Computed values

Q: What does r2SCAN meta-GGA give for monoclinic CuNiO(SO₄) (C2/c, monoclinic)?
A: The magnetic moment is 0.00 μB per formula unit.